Computed values

We ran DFT-r2SCAN on α-Zr in P63/mmc and found that its electrical resistivity of a square nanowire 8 nm wide at 300 K (r2SCAN, with any SOC correction) is 53.7 uOhm cm, its electron Drude lifetime τ<sub>D</sub> at T = 300 K from r2SCAN, with spin–orbit correction if any is 7.0 fs, its phonon-limited resistivity at 77 K from the Ziman formula (r2SCAN, including any spin-orbit correction) is 7.96 uOhm cm, its bare plasma frequency from the r2SCAN functional, after any correction for spin-orbit effects is 4.06 eV, its (1/ρ)(dρ/dT) of the phonon-limited resistivity at 300 K in r2SCAN with any SOC correction is 0.350 % per K and its ratio of the resistivity along the least conductive direction to that along the most conductive is 1.17.
When C17H14O5S in P-1 is calculated with r²SCAN+rVV10, the main component V<sub>zz</sub> of the EFG tensor at S is 8.39 ×10²¹ V/m², the electric field gradient asymmetry η at the sulfur nucleus is 0.12, the magnitude of the S quadrupole coupling constant is 14.1 MHz and the highest-frequency S NQR line is 7.06 MHz.
When TiV<sub>2</sub>Cl<sub>6</sub> in P-31m, no. 162 is calculated with r²SCAN+U+rVV10, the incompressibility is 24 GPa.
We ran r²SCAN+rVV10 on Ba2GaAsO in P21/m and found that its rms atomic displacement of barium per Cartesian direction at 298 K is 0.115 angstrom, its rms atomic displacement of gallium per Cartesian direction at 298 K is 0.110 angstrom, its rms atomic displacement of arsenic per Cartesian direction at 298 K is 0.109 angstrom and its rms atomic displacement of oxygen per Cartesian direction at 298 K is 0.119 angstrom.
When Sc<sub>4</sub>Pd<sub>3</sub>Zn<sub>2</sub> in C2/m, no. 12 is calculated with DFT-r2SCAN, the first-neighbor distance r(Pd–Zn) is 2.65 angstrom and the first-neighbor distance r(Sc–Pd) is 2.65 angstrom.
When SrGa<sub>2</sub>I<sub>4</sub> in C2/m, no. 12 is calculated with r²SCAN+rVV10, the formation energy per atom is -0.94 eV/atom.
We ran r²SCAN+rVV10 on InSnTe in R-3m, no. 166 (at 600 K) and found that its lattice contribution to the thermal conductivity parallel to a is 2.6 W/mK, its LTC along the b-axis is 2.6 W/mK and its κ<sub>lat</sub> (c axis) is 0.62 W/mK.
When Y<sub>2</sub>Ta<sub>4</sub>Al<sub>3</sub>C<sub>3</sub> in C2/c, no. 15 is calculated with DFT-r2SCAN, the first-neighbor distance r(Ta–C) is 2.15 angstrom, the first-neighbor distance r(Y–C) is 2.50 angstrom and the closest Al–Al contact distance is 2.80 angstrom.
We ran PET-OMAD-S (machine-learned potential) on Y<sub>3</sub>NO<sub>3</sub> in R-3m, no. 166 and found that its C<sub>44</sub> is 67.70 GPa, its polycrystalline Poisson's ratio ν (Hill average) is 0.257, its longitudinal sound speed in the polycrystalline material is 5.303 km/s, its v<sub>t</sub> (polycrystal) is 3.035 km/s and its θ<sub>D</sub>^el is 403.8 K.
When a neutral P vacancy in Ti<sub>4</sub>C<sub>2</sub>SbP in P-6m2, no. 187 (32-atom cell, from the pure elements) is calculated with AM05 (remark: doubtful: it includes the strain energy of another functional's geometry), the formation enthalpy is 2.80 eV.
We ran DFT-r2SCAN on AuZn in P213 and found that its Au 5d PDOS at E<sub>F</sub> (states/eV/Au atom) is 0.059 and its Zn 3d PDOS at E<sub>F</sub> (states/eV/Zn atom) is 0.006.
When CsLiHgS2 in Cmme is calculated with r²SCAN+rVV10, the phonon cut-off frequency ν<sub>max</sub> is 410 cm^-1, the highest Γ-point LO phonon wavenumber is 410 cm^-1, the ⟨ω<sub>ph</sub>⟩ is 170 cm^-1, the Debye temperature θ<sub>D</sub> from the average phonon frequency is 326 K, the widest gap in the phonon density of states is 98 cm^-1 and the vibrational zero-point energy is 31.6 meV atom⁻¹.
We ran r²SCAN and r²SCAN+rVV10 on Bi(HSeO<sub>3</sub>)(SeO<sub>3</sub>) in Cmc2<sub>1</sub>, no. 36 and found that its n<sub>a</sub> is 1.964, its refractive index n<sub>b</sub> (E ∥ b) is 1.782 and its refractive index n<sub>c</sub> (E ∥ c) is 1.714.
We ran DFT-HSE06 on Cs<sub>2</sub>ZrAs<sub>2</sub> in Ibam, no. 72 and found that its calculated E<sub>g</sub> (direct) is 1.16 eV and its calculated E<sub>g</sub> (with SOC) is 1.16 eV.
We ran DFT-r2SCAN on wurtzite-derived Zn<sub>2</sub>PN<sub>3</sub> (remark: without LO-TO splitting) and found that its ω<sub>max</sub>(Γ) is 991 cm^-1.
We ran DFT-r2SCAN on VFe<sub>14</sub>Al in Cmmm, no. 65 and found that its main component V<sub>zz</sub> of the EFG tensor at V is 2.12 ×10²¹ V/m², its electric field gradient asymmetry η at the vanadium nucleus is 0.64, its magnitude of the V quadrupole coupling constant is 2.67 MHz, its highest-frequency V NQR line is 0.546 MHz, its main component V<sub>zz</sub> of the EFG tensor at Al is -0.32 ×10²¹ V/m² and its electric field gradient asymmetry η at the aluminum nucleus is 0.57.
We ran r²SCAN+U on Cu2FeAlO4 in P-3m1 and found that its incompressibility is 170 GPa.
We ran DFT-r2SCAN on BaScAgSe<sub>3</sub> in Cmcm, no. 63 (on the lattice of BaYAgSe3) and found that its lowest q = 0 optical phonon frequency ν<sub>opt</sub> (minus sign if imaginary) is 24.08 cm^-1.
We ran DFT-r2SCAN on ScHf<sub>7</sub>Zr<sub>2</sub> in Cmmm, no. 65 and found that its avg. Bader charge (Sc) is 1.26 e, its avg. Bader charge (Hf) is -0.15 e and its avg. Bader charge (Zr) is -0.09 e.
We ran PET-OMat-S (machine-learned potential) on YSc<sub>2</sub>GaN<sub>4</sub> in Cmmm, no. 65 (-2.4% biaxial strain in the (001) plane) and found that its energy difference ΔE with respect to the unstrained lattice is 16.11 meV atom⁻¹ and its half-trace of the in-plane stress tensor (compression negative) is -9.207 GPa.
When SrNi<sub>2</sub>Sn<sub>2</sub> in P4/nmm, no. 129 is calculated with DFT-r2SCAN, the ρλ along the worst axis is 31.0 ×10⁻¹⁶ Ω m².
We ran r²SCAN+rVV10 on Hf<sub>2</sub>ZrSnTe<sub>6</sub>S<sub>2</sub> in P2/m, no. 10 and found that its cell volume per atom is 30.1 Å³/atom.
We ran DFT-r2SCAN on CaHgO2 in R-3m (at 300 K) and found that its lattice thermal conductivity (k<sub>L</sub>) is 17 W/mK, its monoisotopic lattice thermal conductivity is 17 W/mK, its lattice thermal conductivity at a crystallite size of 100 nm is 10 W/mK, its lattice heat diffusivity is 8.4 mm²/s, its constant-volume volumetric heat capacity ρc_v is 2.00 MJ/(m³ K) and its heat-capacity-weighted relative anharmonic linewidth (% of phonon frequency) is 2.2.
When C<sub>18</sub>H<sub>18</sub>N<sub>4</sub>O<sub>8</sub>S<sub>2</sub>Zn in P-1, no. 2 is calculated with r²SCAN+rVV10, the energy offset between the first and second valence bands is 0.33 eV.
When Hf<sub>5</sub>ZrAl<sub>3</sub> in P6<sub>3</sub>/mcm, no. 193 is calculated with DFT-r2SCAN, the mean imaginary dielectric constant ε₂ due to interband transitions at wavelengths of 800 to 2500 nm is 24.
When Y<sub>2</sub>Ga<sub>7</sub> in P-3m1, no. 164 is calculated with DFT-r2SCAN, the CIELAB lightness L* is 85, the CIELAB red-green coordinate a* is -1, the CIELAB b* is 2 and the CIE 1976 a,b chroma is 2.
When Zr2TaIn in P4/mmm is calculated with DFT-r2SCAN (remark: metallic, and in good metals electrons carry most of the heat), the carrier thermal conductivity LσT at 300 K calculated with PBEsol is 15 W/mK, the Pugh's ductility index (B/G) is 2.74, the P-wave velocity V<sub>P</sub> is 4.28 km/s, the speed of sound (transverse waves) is 2.12 km/s, the average sound speed v<sub>avg</sub> is 2.38 km/s, the θ<sub>Debye</sub> is 255 K and the theoretical minimum κ<sub>L</sub> is 0.62 W/mK.
When BiCdSe2I in C2/m (at 300 K) is calculated with r²SCAN+rVV10, the heat-carrier mean free path (median) is 8.9 nm, the median velocity of the phonons responsible for heat conduction is 1.4 km/s and the median relaxation time τ of the heat carriers is 6.7 ps.
When Cs<sub>3</sub>Rb<sub>4</sub>AgF<sub>8</sub> in C2/m, no. 12 is calculated with DFT-r2SCAN, the electron DOS mass m<sub>de</sub> is 0.64 m_e, the N<sub>c</sub> at 300 K is 1.3e+19 cm⁻³, the energy separation between the two lowest conduction bands is 1.48 eV, the hole effective mass m<sub>p</sub>* is 50 m_e, the valence band DOS mass is 21 m_e and the 300 K effective density of valence-band states N<sub>V</sub> is 2.4e+21 cm⁻³.
When Pb4P2IBr in P2/m is calculated with PET-MAD-S 1.6 (machine-learned potential), the incompressibility is 38 GPa.
When SrRh<sub>2</sub>Ga<sub>2</sub> in I4/mmm, no. 139 is calculated with DFT-r2SCAN, the imaginary part of the dielectric constant due to interband transitions at 3 eV is 9.6 and the imaginary part of the dielectric constant due to interband transitions at 5 eV is 4.2.
When Mn<sub>2</sub>NbSi in Fm-3m, no. 225 is calculated with DFT-r2SCAN, the spin polarization of the density of states at the Fermi level is 2 %.